Simulation summary

Within r²SCAN+D4, the rhodium bismuth antimonide Rh2BiSb (P2_1/m) is found to have a total magnetic moment of 0.00 μB per formula unit.
Within r2SCAN, Nb2CF2 (P-3m1) is found to have a net magnetic moment per formula unit of 0.00 μB.
Within PBEsol+SOC, the cadmium cobalt oxide CdCoO2 (P4/nmm) (remark: not the ground state) is found to have a net moment of 3.02 μB per formula unit.
the potassium calcium zinc oxide K4CaZnO4 (I222) was studied in r2SCAN, where its magnetic moment equals 0.00 μB/formula unit.
B2SeS2 (Cm) was studied in r²SCAN+rVV10, where its total spin moment per formula unit equals 0.00 μB.
Ag2CdSiO4 (I-4) was studied in r²SCAN+rVV10, where its total magnetic moment equals 0.00 μB per formula unit.
MnO(OH)·H2O (P21) was studied in r2SCAN, where its net moment equals 0.00 μB per formula unit.
MgP2TiTe6 (C2) was studied in HSE06+D3(BJ)-ATM (remark: not the ground state), where its magnetic moment per formula unit equals 1.98 μB.
the rhodium iridium oxide RhIrO4 (P2/c) was studied in r2SCAN, where its magnetic moment per formula unit equals 0.00 μB.
the rubidium beryllium manganese fluoride RbBe3MnF9 (P-6c2) was studied in PBE+U (remark: another spin order may be lower), where its total magnetic moment equals 5.00 μB/formula unit.
Within r2SCAN, Na3Li(CO3)2 (C2/m) is found to have a total spin moment per formula unit of 0.00 μB.
the potassium titanium oxide K4Ti7O14 (P2_1) was studied in r2SCAN (remark: the magnetic order is undecided), where its net moment equals 0.00 μB per formula unit.
Sr2ZnSi2O7 (P-421m) was studied in r2SCAN, where its net moment equals 0.00 μB/formula unit.
Sr3LaAl8 (Pmma) was studied in r2SCAN (remark: the magnetic order is undecided), where its net magnetic moment per formula unit equals 0.85 μB.
La2Cu2Cd (P4/mbm) was studied in r2SCAN, where its net magnetic moment equals 0.00 μB per formula unit.
the silver zinc aluminum oxide AgZnAlO3 (R3m) was studied in r2SCAN, where its total magnetic moment equals 0.00 μB per formula unit.
Within r2SCAN, Li2TeO4 (P4_122) is found to have a net moment of 0.00 μB per formula unit.
Within LDA, Pd2TlSb (P-6m2) is found to have a net magnetic moment of 0.00 μB per formula unit.
the Cr-Ir-Co compound CrIrCo2 (Cmcm) was studied in r2SCAN (remark: doubtful), where its net magnetic moment equals 1.00 μB per formula unit.
the Mn-Fe-Ag-Al compound MnFeAgAl3 (I4/mmm) was studied in LDA (remark: another spin order may be lower), where its total spin moment equals 2.15 μB per formula unit.
VCoSi (P-62m) was studied in AM05, where its magnetic moment equals 0.00 μB/formula unit.
the lanthanum bismuth antimonide La3Bi2Sb (P-3m1) was studied in r2SCAN, where its net moment equals 0.00 μB/formula unit.
MgSiF6·2H2O (P-1) was studied in r²SCAN+rVV10, where its total magnetic moment equals 0.00 μB per formula unit.
Within r2SCAN, the hafnium chromium boride HfCrB4 (P6/mmm) is found to have a total magnetic moment of 2.11 μB/formula unit.
Within revPBE+D3, orthorhombic bixbyite Mn2O3 (remark: D3 may have made this false; in its own antiferromagnetic order) is found to have a magnetic moment of 0.00 μB per formula unit.
Within PBEsol, MnFeNi4Si2 (P4/mmm) (remark: another spin order may be lower) is found to have a total magnetic moment of 6.51 μB per formula unit.
the chromium selenide Cr3Se4 (P-3m1) was studied in r²SCAN+rVV10, where its total magnetic moment per formula unit equals 10.00 μB.
Within r2SCAN, Li2Rh2ZnAl2Si (P-4m2) is found to have a magnetic moment of 0.00 μB/formula unit.
the Ba-Co-Sn compound Ba2CoSn (R3m) was studied in PBEsol+SOC (remark: another spin order may be lower), where its total magnetic moment equals 0.98 μB/formula unit.
TaSi2 (I4/mmm) was studied in r2SCAN, where its net moment per formula unit equals 0.00 μB.
AsS3 (C2) was studied in r²SCAN+rVV10, where its total magnetic moment equals 0.00 μB/formula unit.
Within r2SCAN, the magnesium iridium oxide Mg3Ir2O9 (R-3c) is found to have a magnetic moment of 0.00 μB/formula unit.